Computed values

PBE gives TlInPb2I6 (Amm2) a unit cell volume of 866.0 Å³, a number of formula units Z of 2 and a volume per atom of 43.30 Å³. HSE06 predicts that K2Na2GeO4 (C2/m) has a cell volume (18 atoms) of 261.5 Å³. r2SCAN predicts that Cu3AgSb4S8 (Pm) has a volume of the unit cell (Z = 1) of 345.7 Å³. r2SCAN gives TaTe4 (P4/ncc) a unit cell volume of 1823 Å³ and a number of atoms in the cell of 60. r2SCAN predicts that YTiNbO6 (P21/c) has a conventional cell volume (36 atoms) of 422.3 Å³. r2SCAN+rVV10 gives Sn3As2Te (P-3m1) a cell volume V of 155.0 Å³, a number of atoms in the cell of 6 and a volume per atom of 25.83 Å³. LDA predicts that MgCdHgSe3 (P3m1) has a unit cell volume (6 atoms) of 163.1 Å³ and a volume per atom of 27.18 Å³. r2SCAN+rVV10 predicts that LaIr2As2 (P4/nmm) has a volume of the unit cell (Z = 2) of 184.9 Å³ and a volume per atom of 18.49 Å³. MACE-MPA-0 (machine-learned potential) predicts that Al2Se3 (Imm2) has a unit-cell volume (Z = 2) of 256.7 Å³. r2SCAN+rVV10 predicts that SiPS2 (P2/m) has a unit cell volume of 370.7 Å³ and a number of formula units Z of 4. r2SCAN predicts that K2In2I5Br (P1) has a unit cell volume of 433.8 Å³ and a number of formula units Z of 1. rev-vdW-DF2 gives LaSI (R-3m) a unit cell volume (hexagonal axes) of 632.0 Å³, a number of formula units Z of 6 and a volume per atom of 35.11 Å³. PET-MAD-S 1.6 (machine-learned potential) gives AlGa3As3Sb (Pmm2) a unit cell volume of 194.0 Å³ and a number of formula units Z of 1. optB88-vdW predicts that ZrSe2 (P21/c) has a volume of the conventional unit cell of 284.6 Å³ and a number of atoms in the cell of 12. MACE-MPA-0 (machine-learned potential) gives Sn2ZrTiO6 (P4mm) (remark: doubtful: it relaxed to a cell whose proportions differ from the given one's by over 8%) a unit-cell volume of 150.1 Å³, a number of formula units Z of 1 and a volume per atom of 15.01 Å³. r2SCAN gives MgHf3N4 (Cmmm) a conventional cell volume (Z = 2) of 181.1 Å³. r2SCAN+D4 gives delafossite CuInO2 (R-3m) a unit-cell volume (hexagonal axes, Z = 3) of 162.7 Å³ and a volume per atom of 13.56 Å³. SCAN predicts that TiCrC (R3m) has a volume of the unit cell (hexagonal axes) of 101.2 Å³ and a number of formula units Z of 3. r2SCAN+rVV10 predicts that β-pyrochlore CsW2O6 has a unit-cell volume (72 atoms) of 1093 Å³. r2SCAN predicts that TiSe (P63/mmc) has a cell volume V of 277.4 Å³ and a number of atoms in the cell of 16. HSE06 predicts that ordered CoI1.5Cl0.5 (C2) has a cell volume V of 464.4 Å³ and a number of atoms in the cell of 12. PBEsol predicts that In3AlN3Sb (R3m) has a cell volume V (hexagonal axes, Z = 3) of 422.2 Å³. PBEsol predicts that In2SnTe4S (P1) has a conventional cell volume of 285.8 Å³ and a number of atoms in the cell of 8. MACE-MPA-0 (a learned potential that was trained on PBE), at its own relaxed structure and not DFT's gives SrB4O7 (Pmn21) a cell volume (24 atoms) of 208.1 Å³.